Calculated properties

PbFCl-type CaFCl, +1.5% biaxial strain in the (001) plane
functional: PBEsol
strain normal to the (001) plane: -1.830 %

ordered AlAs0.5Sb0.5 (P-4m2, #115), +1% biaxial strain in the (001) plane
functional: PBEsol
strain normal to the (001) plane: -1.010 %

Ge2 Si1 (I41/amd, #141), +1% biaxial strain in the (001) plane
functional: PBEsol
strain normal to the (001) plane: -0.794 %

MgHgS2 (P-4m2), +1% biaxial strain in the (001) plane
functional: PBEsol
strain normal to the (001) plane: -1.609 %

Cd2STe (P-4m2), +0.75% biaxial strain in the (001) plane
functional: PBEsol
strain normal to the (001) plane: -1.091 %

Al1 Ge1 La1 (I41md, #109), +1.2% biaxial strain in the (001) plane
functional: PBEsol
strain normal to the (001) plane: -0.722 %

Hf2 Pd1 (I4/mmm, #139), -1% biaxial strain in the (001) plane
functional: PBEsol
strain normal to the (001) plane: 1.425 %

alpha-BeSO4, +2.4% biaxial strain in the (001) plane
functional: PBEsol
strain normal to the (001) plane: -1.307 %

C1 Ge1 Si2 (P-4m2, #115), -2% biaxial strain in the (001) plane
functional: PBE
strain normal to the (001) plane: 1.478 %

LiInO2 (I41/amd), +2% biaxial strain in the (001) plane
functional: PBEsol
strain normal to the (001) plane: -2.779 %

Al1 B1 N2 (P-4m2, #115), +4.5% biaxial strain in the (001) plane
functional: PBEsol
strain normal to the (001) plane: -3.259 %